| Crystal | Space group | Theory | Remark | Result |
|---|---|---|---|---|
| Ni7Mn | P-6m2 | DFT-HSE06 | doubtful | volume of the conventional unit cell (8 atoms) 91.67 Å³ |
| AlGa3As4 | Amm2 | DFT (LDA) | - | unit cell volume (16 atoms) 355.8 Å³ |
| Hf3Co4Si4 | Immm | DFT-r2SCAN | - | conventional cell volume 301.6 Å³; number of formula units Z 2; volume per atom 13.71 Å³ |
| CrF3·H2O | Cmcm | DFT-PBE | - | cell volume 312.2 Å³; number of atoms in the cell 28; volume per atom 11.15 Å³ |